Computed values

crystal & space group & theory & result \\
\hline
tetragonal CsIr$_{2}$GaSi & I4mm, No. 107 & DFT-PBE & cell volume 254.2 Å³; number of atoms in the cell 10; volume per atom 25.42 Å³ \\
tetragonal AgZnGa & I4mm, No. 107 & DFT-PBEsol & unit cell volume 95.42 Å³; number of formula units Z 2 \\
orthorhombic CsAsO$_{2}$ & Pbcm, No. 57 & DFT-r2SCAN & cell volume V (Z = 4) 363.5 Å³ \\
tetragonal Ta$_{2}$Mo$_{5}$ & I4/mmm, No. 139 & r²SCAN+SOC & cell volume (Z = 2) 227.1 Å³ \\
orthorhombic Cu$_{2}$CdTiS$_{2}$Se$_{2}$ & Fmm2, No. 42 & DFT-HSE06 & unit cell volume (Z = 4) 703.0 Å³; volume per atom 21.97 Å³ \\
trigonal MoTeSe & P-3m1, No. 164 & r²SCAN+rVV10 & volume of the conventional unit cell 138.5 Å³; number of formula units Z 2; volume per atom 23.09 Å³ \\
tetragonal LaSc$_{5}$Zn$_{4}$ & P4/mmm, No. 123 & PET-OMAD-S (machine-learned potential) & unit cell volume (Z = 1) 201.2 Å³; volume per atom 20.12 Å³ \\
Sc3InO & Pm-3m & WC & unit cell volume (5 atoms) 84.93 Å³ \\
orthorhombic Ag$_{2}$GeSeS$_{2}$ & Cmc2$_{1}$, No. 36 & DFT-r2SCAN & volume of the conventional unit cell (24 atoms) 565.2 Å³ \\
tetragonal Sr$_{2}$PbSnO & P4/mmm, No. 123 & DFT-HSE06 & volume of the conventional unit cell (5 atoms) 131.6 Å³ \\
orthorhombic BaSO$_{4}$ & Pnma, No. 62 & PET-OMat (a learned potential that was trained on PBE), at its own relaxed structure and not DFT's & unit cell volume 364.8 Å³; number of atoms in the cell 24 \\
FeSnPb & Ima2 & DFT-PBEsol & conventional cell volume 234.7 Å³; number of formula units Z 4 \\
rhombohedral Ag$_{8}$SF$_{6}$ & R-3, No. 148 & DFT-PBEsol & unit cell volume (hexagonal axes, 45 atoms) 698.1 Å³ \\
T-phase BiFeO$_{3}$ & - & DFT-r2SCAN & unit cell volume 65.95 Å³; number of formula units Z 1 \\
Zr2Ru3NiSi3 & Amm2 & DFT-PBEsol & cell volume (Z = 2) 262.4 Å³ \\
B1 InAs & - & DFT-PBEsol & unit cell volume (Z = 4) 180.5 Å³; volume per atom 22.56 Å³ \\
BaMgTe2 & Cm & PBEsol+D3(BJ) & unit-cell volume (8 atoms) 250.3 Å³; volume per atom 31.29 Å³ \\
cubic Hf$_{3}$SnO$_{8}$ & P-43m, No. 215 & DFT-r2SCAN & unit cell volume 132.6 Å³; number of formula units Z 1; volume per atom 11.05 Å³ \\
tetragonal CdIn$_{2}$SiAs$_{4}$ & I-42m, No. 121 & HSE06+D3 & unit cell volume (Z = 2) 401.8 Å³ \\
monoclinic Ni$_{2}$RhGe & P2$_{1}$, No. 4 & DFT-r2SCAN & cell volume V 96.72 Å³; number of atoms in the cell 8; volume per atom 12.09 Å³ \\
CsGaS2-mC16 & C2/c & r²SCAN+rVV10 & unit cell volume (Z = 4) 482.6 Å³ \\
KYSnS4 & P-1 & HSEsol & cell volume 384.4 Å³; number of formula units Z 2; volume per atom 27.46 Å³ \\
Cu2HgIn2Se3S2 & Cm & vdW-DF2 & conventional cell volume (Z = 2) 546.5 Å³ \\
hexagonal SrPt$_{3}$In$_{2}$ & P6/mmm, No. 191 & DFT-PBEsol & cell volume V (Z = 1) 122.8 Å³ \\